Computed values

DFT (r2SCAN) gives Ti3Co4Zn in R-3m (remark: metallic, and in good metals electrons carry most of the heat) a B/G ratio of 1.80, a speed of longitudinal sound waves of 6.32 km s⁻¹, a speed of sound (transverse waves) of 3.57 km s⁻¹, a mean sound velocity vm of 3.97 km s⁻¹, a T_Debye of 507 K and a minimum lattice thermal conductivity of 1.4 W/m-K.
r2SCAN+rVV10 with HSE06 band edges gives the Zn_{Hg} defect in HgZn3Te4 in Pmn2_1 (in the growth that favours it most) an E_form at the VBM (q = 0) of 0.05 eV.
DFT (r2SCAN) predicts that Ti5Cr in P4/mmm has a density of 4.978 g cm⁻³, a mean NN distance of 2.720 Å, a unit-cell parameter a of 3.037 Å, a cell length c of 10.54 Å and a mean distance between the Ti site and its first-shell neighbors of 2.955 Å.
MACE-MPA-0 (machine-learned potential) gives VMoTaO6 in P-42_1m (remark: doubtful: it relaxed to a cell whose proportions differ from the given one's by over 8%) an average volume per atom of 11.8 Å^3/atom.
DFT (r2SCAN) gives Ca2MnRh4Sb3 in P-4m2 an unsigned on-site spin magnetic moment (Mn, w/ SOC) of 3.91 Bohr magnetons.
DD-RSH-CAM predicts that CO2 in Pa-3 has a computed Eg^dir of 12.67 eV.
DFT (r2SCAN) gives the (001) surface of WFeB in Pnma a work function Φ of 4.28 eV.
r2SCAN+U+rVV10 gives CsInVBr6 in P312 a computed minimum direct band gap of 1.92 eV.
DFT (r2SCAN) predicts that Sc4CoNi2Pt in R-3m has an avg. Bader charge (Sc) of 1.53 e, an avg. Bader charge (Co) of -1.39 e, an avg. Bader charge (Ni) of -1.28 e and an avg. Bader charge (Pt) of -2.17 e.
r2SCAN+rVV10 predicts that La2O2Te in I4/mmm has an interfacial adhesion work W_adh with Al(111) at the r²SCAN+rVV10 level of 0.43 J/m2, an interfacial energy γ with the aluminum (111) surface calculated using r2SCAN+rVV10 of 1.55 J/m2 and a r2SCAN+rVV10 wetting ratio with Al(111) of 0.196.
DFT-PBEsol predicts that V5Ga in Cmmm has an average volume per atom of 13.1 Å^3/atom.
DFT (r2SCAN) gives EuCu4Ga in Cmmm a n(Ga 4s) per atom summed over filled states of 1.3, a gallium 4s band centre (filled states only, Fermi level at zero) of -6.86 eV, a n(Ga 4p) per atom summed over filled states of 2.7 and a gallium 4p band centre (filled states only, Fermi level at zero) of -3.09 eV.
r2SCAN+rVV10 predicts that the (01-14) surface of Ca3HfSn2N6 in P-3m1 has a surface formation energy of 1.19 J/m2.
DFT (r2SCAN) gives Cs2RbGa9 in I-4m2 a m* of holes parallel to the (001) plane of 0.17 m0 and a c-axis hole effective mass of 0.89 m0.
DFT (r2SCAN) gives the (001) surface of K2SrTa2O7 in I4/mmm (ending in K over O, from the bulk band edges) a CBM depth below vacuum of 1.56 eV.
DFT (r2SCAN) gives Y5Rh4Sn in P4/mmm a principal EFG component Vzz at the Sn site of -19.6 ×10²¹ V/m² and a quadrupole asymmetry parameter for tin of 0.00.